DFT results

- Ag2CdO4 (space group I41/amd): r²SCANh theoretical direct band gap 1.97 eV, volumetric mass density 6.50 g/cm^3, E$_{compound}$ − E$_{competing}$ phases 146 meV/atom
- Na$_{2}$PbZnF$_{8}$ (space group Cmmm, #65): HSE theoretical direct band gap 4.48 eV, theoretical fundamental gap including spin–orbit effects 4.24 eV, theoretical direct band gap with SOC 4.50 eV
- C$_{11}$H$_{11}$Cl$_{4}$N$_{3}$OPd (space group P-1, #2): r²SCAN+rVV10 theoretical direct band gap 1.74 eV
- CsZrF5 (space group P4/mmm): r²SCAN theoretical direct band gap 6.72 eV
- BaMnSe2 (space group Pnma): HSE theoretical direct band gap 2.65 eV
- Li3Fe2(PO4)3 (space group P21/c): r²SCAN+U theoretical direct band gap 2.89 eV
- Mg2HgZn2Se5 (space group I-4m2): HSE theoretical direct band gap 1.92 eV, theoretical fundamental gap including spin–orbit effects 1.81 eV
- CrMoNbO₆ (space group #15): HSE theoretical direct band gap 1.13 eV
- Hg$_{3}$HfTe$_{2}$F$_{6}$ (space group P-3m1, #164): HSE theoretical direct band gap 3.54 eV, theoretical fundamental gap including spin–orbit effects 3.21 eV, theoretical direct band gap with SOC 3.37 eV
- Li4US4 (space group C2/m): HSE theoretical direct band gap 2.57 eV
- Ga2SiS (space group I-42d): HSE theoretical direct band gap 2.26 eV, theoretical fundamental gap including spin–orbit effects 2.08 eV
- rock-salt lead telluride, on the r2SCAN+rVV10 structure: G0W0 from r²SCAN theoretical direct band gap 1.25 eV; vs expt.: smallest direct gap = 0.32 eV (rocksalt, 300 K, direct)
- Na$_{2}$PtBr$_{4}$ (space group I4/mmm, #139): HSE theoretical direct band gap 2.78 eV, theoretical fundamental gap including spin–orbit effects 2.57 eV, theoretical direct band gap with SOC 2.65 eV
- C$_{20}$H$_{16}$N$_{4}$O$_{4}$ (space group P-1, #2): HSE theoretical direct band gap 3.03 eV, theoretical fundamental gap including spin–orbit effects 2.97 eV
- KC$_{6}$OF$_{5}$·2H$_{2}$O (space group C2/c, #15): HSE theoretical direct band gap 3.74 eV, theoretical fundamental gap including spin–orbit effects 3.74 eV
- SrLa$_{2}$Se$_{4}$ (space group I-42d, #122): r²SCAN+rVV10 theoretical direct band gap 2.25 eV
- C$_{13}$H$_{11}$NS$_{2}$ (space group P-1, #2): HSE theoretical direct band gap 3.06 eV, theoretical fundamental gap including spin–orbit effects 2.95 eV
- Ruddlesden-Popper dicalcium manganate (space group I4$_{1}$/acd, #142): HSE theoretical direct band gap 2.72 eV
- C$_{10}$H$_{4}$Br$_{2}$N$_{4}$S$_{4}$ (space group P2$_{1}$/c, #14): HSE theoretical direct band gap 1.92 eV, theoretical fundamental gap including spin–orbit effects 1.92 eV
- C$_{10}$H$_{6}$N$_{2}$O$_{4}$S$_{2}$ (space group P2$_{1}$/c, #14): HSE theoretical direct band gap 1.82 eV, theoretical fundamental gap including spin–orbit effects 1.82 eV
- MoBr3 (space group Pmmn): BLYP (remark: it relaxed far from the starting structure) theoretical direct band gap 1.50 eV
- C$_{30}$H$_{26}$N$_{4}$S$_{4}$ (space group P-1, #2): HSE theoretical direct band gap 4.03 eV, theoretical fundamental gap including spin–orbit effects 3.92 eV
- TiTeO3F2 (space group P21/m): r²SCAN+rVV10 theoretical direct band gap 3.36 eV, theoretical fundamental gap including spin–orbit effects 3.34 eV
- BaGd$_{2}$O$_{4}$ (space group Fd-3m, #227): r²SCAN theoretical direct band gap 3.88 eV
- Fr$_{3}$YF$_{7}$ (space group Cm, #8): r²SCAN theoretical direct band gap 1.19 eV, theoretical fundamental gap including spin–orbit effects 1.12 eV
- h-magnesium oxide: HSE theoretical direct band gap 5.05 eV; vs expt.: MgO (magnesia, Fm-3m): band gap = 7.8 eV
- CsLi2TeCl (space group I4mm): HSE theoretical direct band gap 3.59 eV, theoretical fundamental gap including spin–orbit effects 3.34 eV, theoretical direct band gap with SOC 3.34 eV
- AcBiOTeS (space group P4/nmm, #129): HSE theoretical direct band gap 0.90 eV
- LiAlO2 (space group P41212): PBE0 theoretical direct band gap 7.28 eV
- ordered Sc$_{0.5}$In$_{0.5}$N (space group Pmc2$_{1}$, #26): HSE theoretical direct band gap 3.30 eV, volumetric mass density 5.25 g/cm^3, E$_{compound}$ − E$_{competing}$ phases 182 meV/atom
- Tl$_{2}$PbThS$_{4}$ (space group P2/m, #10): HSE theoretical direct band gap 2.17 eV, theoretical fundamental gap including spin–orbit effects 1.45 eV, theoretical direct band gap with SOC 1.80 eV
- potassium metaborate (space group R-3c, #167): r²SCANh theoretical direct band gap 5.68 eV